PBEsol+DMFT gives a (10-10)-oriented Y₃NiIn₃Sn₂ surface in P-62m (film thickness 6.5 Å) a coefficient of the T-linear term in the electronic heat capacity of 12.492 mJ/(mol K²). PBEsol+DMFT predicts that Ru₂Rh₃Ag₃ in Pmm2 has a coefficient of the T-linear term in the electronic heat capacity of 45.312 mJ/(mol K²). PBEsol+DMFT gives L12 VPd₃ ((001)-plane biaxial strain: +0.5%) a coefficient of the T-linear term in the electronic heat capacity of 75.12 mJ/(mol K²). PBEsol+DMFT gives Ti3FeS6 in R-3 a coefficient of the T-linear term in the electronic heat capacity of 26.13 mJ/(mol K²). In the lab, Fe0.3333TiS2 (alloy) shows a Sommerfeld coefficient of 30 mJ/(mol K²). DFT (r2SCAN) gives MgCoGe in Pnma an energy above the ground-state hull of 16 meV per atom, an energy of cohesion of 3.63 eV/atom, a DOS at E_F of 0.37 per eV per atom, an unrenormalized Sommerfeld coefficient γ_0 of 2.58 mJ/(mol K²) and a theoretical density of 5.84 g/cm3. DFT (r2SCAN) predicts that MgNi₃B₂ in P6₄22 has a C_V at 50 K of 12.0 J/(mol K), a C_V at 100 K of 48.0 J/(mol K), a C_V at 200 K of 96.0 J/(mol K), a C_V at 298 K of 118.8 J/(mol K), a C_V at 600 K of 140.4 J/(mol K) and a C_V at 1000 K of 146.4 J/(mol K). DFT (r2SCAN) gives Ti2Mn3Co in R-3m an energy of cohesion of 4.15 eV/atom, a DOS at E_F of 0.72 per eV per atom, an unrenormalized Sommerfeld coefficient γ_0 of 10.20 mJ/(mol K²) and a theoretical density of 6.25 g/cm3. PBEsol+DMFT predicts that CuAu-type NbIr has a coefficient of the T-linear term in the electronic heat capacity of 3.972 mJ/(mol K²). DFT (r2SCAN) predicts that AuSn (Au → Pd substitution at 5 of 10 Au sites) has a volume change on formation from the elements of -2.73 %, a formation enthalpy of -0.394 eV/atom and a ΔE vs. competing phases of -0.0097 eV/atom. r2SCAN+rVV10 gives amorphous In75Si25 oxide (remark: a learned potential made the glass) a vibrational entropy at 300 K of 2.43 k_B per atom and a zero-point vibrational energy of 72.3 meV per atom. PBEsol+DMFT predicts that Pd₄SnBi in F-43m (lattice fixed to that of Ag₄SnBi) has a coefficient of the T-linear term in the electronic heat capacity of 25.122 mJ/(mol K²). DFT (r2SCAN) gives Sc₆CoAl₂ in P-62m an energy above the ground-state hull of 37 meV per atom, an energy of cohesion of 4.30 eV/atom, a DOS at E_F of 0.55 per eV per atom, an unrenormalized Sommerfeld coefficient γ_0 of 11.70 mJ/(mol K²) and a theoretical density of 3.37 g/cm3. DFT (r2SCAN) predicts that MnCoSb in Fm-3m has an energy above the ground-state hull of 0.0 meV per atom, an energy of cohesion of 3.69 eV/atom, a DOS at E_F of 0.34 per eV per atom, an unrenormalized Sommerfeld coefficient γ_0 of 2.37 mJ/(mol K²), a theoretical density of 7.87 g/cm3 and a DFT+SOC formation energy of -0.188 eV/atom. DFT (r2SCAN) gives LiCa₄B₃N₆ in Im-3m a phonon entropy at 50 K of 8 J/(mol K), a phonon entropy at 100 K of 52 J/(mol K), a phonon entropy at 200 K of 160 J/(mol K), a phonon entropy at 298 K of 251 J/(mol K), a phonon entropy at 600 K of 447 J/(mol K) and a phonon entropy at 1000 K of 609 J/(mol K). PBEsol+DMFT gives AgNi2Ga in P4/mmm (on the lattice of PdNi2Ga) a coefficient of the T-linear term in the electronic heat capacity of 4.732 mJ/(mol K²). DFT (r2SCAN) gives La₂Ir₃CuAs₄ in P-4m2 an energy above the ground-state hull of 42 meV per atom, an energy of cohesion of 5.32 eV/atom, a DOS at E_F of 0.45 per eV per atom, an unrenormalized Sommerfeld coefficient γ_0 of 10.6 mJ/(mol K²), a theoretical density of 10.76 g/cm3 and a DFT+SOC formation energy of -0.852 eV/atom. PBEsol+DMFT predicts that a (100)-oriented YFePdSi₂ surface in I-4m2 (film thickness 5.9 Å) has a coefficient of the T-linear term in the electronic heat capacity of 28.560 mJ/(mol K²). DFT (r2SCAN) gives Mg₅Pd₂Sn₂ in Cmce an energy above the ground-state hull of 126 meV per atom, an energy of cohesion of 2.92 eV/atom, a DOS at E_F of 0.41 per eV per atom, an unrenormalized Sommerfeld coefficient γ_0 of 8.64 mJ/(mol K²), a theoretical density of 5.06 g/cm3 and a DFT+SOC formation energy of -0.334 eV/atom. r2SCAN+rVV10 gives Sr₄Ga₂Bi₅ in P2/m an energy above the ground-state hull of 85 meV per atom, an energy of cohesion of 3.12 eV/atom, a DOS at E_F of 0.37 per eV per atom, an unrenormalized Sommerfeld coefficient γ_0 of 9.5 mJ/(mol K²), a theoretical density of 7.05 g/cm3 and a DFT+SOC formation energy of -0.703 eV/atom. r2SCAN+rVV10 gives BaSnS₂ in Pm a C_V at 50 K of 38.0 J/(mol K), a C_V at 100 K of 68.8 J/(mol K), a C_V at 200 K of 89.2 J/(mol K), a C_V at 298 K of 94.8 J/(mol K), a C_V at 600 K of 98.4 J/(mol K) and a C_V at 1000 K of 99.2 J/(mol K). DFT (r2SCAN) predicts that MgCo₄B₄ in Cmme has an energy above the ground-state hull of 0.0 meV per atom, an energy of cohesion of 5.30 eV/atom, a DOS at E_F of 0.34 per eV per atom, an unrenormalized Sommerfeld coefficient γ_0 of 7.29 mJ/(mol K²) and a theoretical density of 5.86 g/cm3. DFT (r2SCAN) predicts that Hf₅ZrRu₆ in Cmmm has an energy above the ground-state hull of 0.0 meV per atom, an energy of cohesion of 7.11 eV/atom, a DOS at E_F of 0.16 per eV per atom, an unrenormalized Sommerfeld coefficient γ_0 of 4.6 mJ/(mol K²), a theoretical density of 13 g/cm3 and a DFT+SOC formation energy of -0.847 eV/atom. DFT (LDA) gives Sr₂AuP in Fm-3m a lowest zone-centre optic mode frequency (negative when imaginary) of 76.37 cm^-1, a mean coefficient of linear thermal expansion at T = 300 K of 15.33 ppm/°C, a Gruneisen gamma at 300 K of 1.598, a constant-pressure heat capacity at 300 K of 99.00 J/(mol K), a S_298.15 of 175.28 J/(mol K) and an extraordinary minus ordinary refractive index of 0.000. r2SCAN+rVV10 predicts that amorphous Ge33Se51Te16 (remark: a learned potential made the glass) has a vibrational entropy at 300 K of 4.96 k_B per atom and a zero-point vibrational energy of 26.8 meV per atom.